Simulation summary

ScNiZn (Pnma); r²SCAN; electric field gradient V$_{zz}$ at Sc: 1.66 ×10²¹ V/m²; Sc quadrupolar asymmetry parameter η$_Q$: 0.01; modulus of the scandium nuclear quadrupole coupling e²Qq/h: 8.85 MHz; frequency of the uppermost Sc NQR line: 1.90 MHz; electric field gradient V$_{zz}$ at Ni: 4.40 ×10²¹ V/m²; Ni quadrupolar asymmetry parameter η$_Q$: 0.69
C14H20CoSi2 (P21); r2SCAN+rVV10; electric field gradient V$_{zz}$ at Co: -13.6 ×10²¹ V/m²; Co quadrupolar asymmetry parameter η$_Q$: 0.66; modulus of the cobalt nuclear quadrupole coupling e²Qq/h: 138 MHz; frequency of the uppermost Co NQR line: 28.2 MHz
intermetallic Ba$_8$PtAg$_2$In (P2/m); r²SCAN; electric field gradient V$_{zz}$ at Ag: 0.81 ×10²¹ V/m²; Ag quadrupolar asymmetry parameter η$_Q$: 0.71; electric field gradient V$_{zz}$ at In: 9.46 ×10²¹ V/m²; In quadrupolar asymmetry parameter η$_Q$: 0.72; modulus of the indium nuclear quadrupole coupling e²Qq/h: 177 MHz; frequency of the uppermost In NQR line: 28.1 MHz
intermetallic FeRh$_2$Al$_8$ (Immm); r²SCAN; electric field gradient V$_{zz}$ at Fe: -3.82 ×10²¹ V/m²; Fe quadrupolar asymmetry parameter η$_Q$: 0.04; electric field gradient V$_{zz}$ at Rh: -4.17 ×10²¹ V/m²; Rh quadrupolar asymmetry parameter η$_Q$: 0.46
intermetallic SrAu$_6$Al (P4/mmm); r²SCAN; electric field gradient V$_{zz}$ at Sr: 4.68 ×10²¹ V/m²; Sr quadrupolar asymmetry parameter η$_Q$: 0.00; modulus of the strontium nuclear quadrupole coupling e²Qq/h: 34.5 MHz; frequency of the uppermost Sr NQR line: 5.75 MHz; electric field gradient V$_{zz}$ at Al: -0.14 ×10²¹ V/m²; Al quadrupolar asymmetry parameter η$_Q$: 0.00
As$_3$Ca$_4$F$_2$Sr$_2$ (I4/mmm); r²SCAN; electric field gradient V$_{zz}$ at Sr: -3.13 ×10²¹ V/m²; Sr quadrupolar asymmetry parameter η$_Q$: 0.00; modulus of the strontium nuclear quadrupole coupling e²Qq/h: 23.1 MHz; frequency of the uppermost Sr NQR line: 3.85 MHz; electric field gradient V$_{zz}$ at Ca: 1.66 ×10²¹ V/m²; Ca quadrupolar asymmetry parameter η$_Q$: 0.06
AgAsMoO$_6$ (P-31c); r²SCAN; electric field gradient V$_{zz}$ at As: -0.70 ×10²¹ V/m²; As quadrupolar asymmetry parameter η$_Q$: 0.00; modulus of the arsenic nuclear quadrupole coupling e²Qq/h: 5.24 MHz; frequency of the uppermost As NQR line: 2.62 MHz; electric field gradient V$_{zz}$ at O: 6.69 ×10²¹ V/m²; O quadrupolar asymmetry parameter η$_Q$: 0.71
intermetallic Ca$_2$Cu$_5$Ga$_4$ (Fmmm); r²SCAN; electric field gradient V$_{zz}$ at Ca: 1.69 ×10²¹ V/m²; Ca quadrupolar asymmetry parameter η$_Q$: 0.23; modulus of the calcium nuclear quadrupole coupling e²Qq/h: 1.67 MHz; frequency of the uppermost Ca NQR line: 0.355 MHz; electric field gradient V$_{zz}$ at Ga: -8.54 ×10²¹ V/m²; Ga quadrupolar asymmetry parameter η$_Q$: 0.36
Co$_8$Ge$_3$Mn$_4$Si (R-3m); r²SCAN; electric field gradient V$_{zz}$ at Si: -0.44 ×10²¹ V/m²; Si quadrupolar asymmetry parameter η$_Q$: 0.00
MnTi$_3$Te$_6$ (manganese titanium telluride) (R-3); r²SCAN; electric field gradient V$_{zz}$ at Mn: -1.90 ×10²¹ V/m²; Mn quadrupolar asymmetry parameter η$_Q$: 0.00; modulus of the manganese nuclear quadrupole coupling e²Qq/h: 15.1 MHz; frequency of the uppermost Mn NQR line: 4.54 MHz; electric field gradient V$_{zz}$ at Te: 7.33 ×10²¹ V/m²; Te quadrupolar asymmetry parameter η$_Q$: 0.67
intermetallic TiNb$_6$Au (Amm2); r²SCAN; electric field gradient V$_{zz}$ at Ti: -0.75 ×10²¹ V/m²; Ti quadrupolar asymmetry parameter η$_Q$: 0.66; modulus of the titanium nuclear quadrupole coupling e²Qq/h: 4.49 MHz; frequency of the uppermost Ti NQR line: 0.917 MHz
Ba2NiPdZn6 (Fm-3m); r²SCAN; electric field gradient V$_{zz}$ at Ba: 0.00 ×10²¹ V/m²; electric field gradient V$_{zz}$ at Ni: 0.00 ×10²¹ V/m²; electric field gradient V$_{zz}$ at Pd: 0.00 ×10²¹ V/m²; electric field gradient V$_{zz}$ at Zn: -12.3 ×10²¹ V/m²; Zn quadrupolar asymmetry parameter η$_Q$: 0.00; modulus of the zinc nuclear quadrupole coupling e²Qq/h: 36.2 MHz